Simulation summary

Task: estimate the DFT (r2SCAN) result for Sr2Zr5N8 in C2/m.
Answer: unit cell volume (Z = 2) 436.5 Å³

Task: estimate the WC result for As2 Ba1 Cu2 Sr1 in No. 164.
Answer: unit cell volume 139.6 Å³ and number of formula units Z 1

Task: estimate the DFT-LDA result for m-LaVO$_{4}$.
Answer: unit cell volume 316.6 Å³ and number of formula units Z 4

Task: estimate the r²SCAN+rVV10 result for Bi2 Si1 Ta3 in No. 5.
Answer: unit cell volume 3312 Å³, number of formula units Z 24 and volume per atom 23.00 Å³

Task: estimate the DFT (PBEsol) result for Ag2 S2 Se2 Sn1 Sr1 in No. 5.
Answer: volume of the unit cell 391.6 Å³, number of formula units Z 2 and volume per atom 24.47 Å³

Task: estimate the PBEsol+D3(BJ) result for Cd1 Mg1 S1 Se2 Te1 Zn2 in No. 6.
Answer: conventional cell volume (8 atoms) 194.9 Å³

Q: What does DFT (r2SCAN) give for 2H-ZnS?
A: The cell volume V (Z = 2) is 78.26 Å³ and the volume per atom is 19.57 Å³.

Q: What does DFT (r2SCAN) give for Mg3 Ni4 P4 in No. 71?
A: The unit cell volume (22 atoms) is 289.3 Å³ and the volume per atom is 13.15 Å³.

Q: What does r²SCANh give for Ba1 Cu3 O4 in No. 10?
A: The unit cell volume is 101.9 Å³, the number of atoms in the cell is 8 and the volume per atom is 12.74 Å³.

Task: estimate the PBE+D3(BJ) result for H3GaO3 in P21/c.
Answer: volume of the conventional unit cell 220.4 Å³, number of atoms in the cell 28 and volume per atom 7.872 Å³

Q: What does DFT (r2SCAN) give for Cu9Mg2InSn4Te16 in P-4?
A: The volume of the conventional unit cell is 946.6 Å³ and the number of formula units Z is 1.

Task: estimate the DFT (PBEsol) result for Cd1 O6 P2 in No. 12.
Answer: unit cell volume (Z = 2) 182.6 Å³ and volume per atom 10.14 Å³

Task: estimate the r²SCAN-L result for Al2 In1 Zr1 in No. 123.
Answer: volume of the conventional unit cell 74.92 Å³ and number of formula units Z 1

Q: What does r²SCAN+rVV10 give for C$_{26}$H$_{10}$N$_{4}$ in No. 2?
A: The unit cell volume is 429.0 Å³ and the number of formula units Z is 1.

Task: estimate the DFT (r2SCAN) result for Co1 Fe2 Pd9 in No. 123.
Answer: volume of the unit cell (12 atoms) 172.1 Å³

Task: estimate the WC result for Mg1 P2 Pd5 Y1 in No. 123.
Answer: unit cell volume 140.6 Å³ and number of atoms in the cell 9

Q: What does r²SCAN+rVV10 give for Ac1 P1 in No. 194?
A: The unit cell volume (4 atoms) is 149.4 Å³ and the volume per atom is 37.36 Å³.

Q: What does PET-OMat-S (machine-learned potential) give for Al4 As4 In1 Sb1 in No. 44?
A: The volume of the unit cell (20 atoms) is 518.9 Å³.

Task: estimate the DFT (r2SCAN) result for Li1 Na2 O4 V1 in No. 7.
Answer: conventional cell volume 208.3 Å³, number of formula units Z 2 and volume per atom 13.02 Å³

Task: estimate the r²SCAN+U result for O6 Pu1 Ru1 Sr1 in No. 163.
Answer: volume of the unit cell (18 atoms) 271.3 Å³

Task: estimate the hybrid DFT (HSE06) result for YGeAsO6 in P312.
Answer: unit cell volume (Z = 1) 100.8 Å³

Task: estimate the DFT-LDA result for Na1 Sc1 Te2 in No. 164.
Answer: unit cell volume 108.4 Å³ and number of formula units Z 1

Q: What does DFT (r2SCAN) give for Cu1 Na1 S2 in No. 66?
A: The unit cell volume is 282.7 Å³ and the number of atoms in the cell is 16.

Task: estimate the DFT (r2SCAN) result for cubic antiperovskite Ca$_{3}$BiN.
Answer: unit-cell volume (5 atoms) 116.6 Å³